Computed values

AgTeF5 (Pnma)
functional: r2SCAN+rVV10
mean electron effective mass: 1.20 m_e

BiMnO(PO4) (No. 2)
functional: r2SCAN+U
bulk over shear modulus: 2.04
longitudinal sound speed: 4.36 km/s
transverse sound speed: 2.37 km/s
mean sound speed: 2.65 km/s
Debye temperature: 334 K
minimum lattice thermal conductivity: 0.91 W/(m K)

half-Heusler LiMgBi
functional: AFQMC on cohesion (with the RPA's size correction)
cohesive energy by AFQMC: 2.52 eV per atom
share of the cohesive energy that comes from correlation: 47 %

Mg2Ir2Ge (No. 71)
functional: r²SCAN
elastic constant (C44): 32.5 GPa
elastic constant (C55): 48.4 GPa
elastic constant (C66): 83.0 GPa